DFT results

Within MACE-MPA-0 (machine-learned potential), Cu2InAlS2Se2 (space group C2) is found to have a unit cell volume of 352.2 Å³ and a number of formula units Z of 2.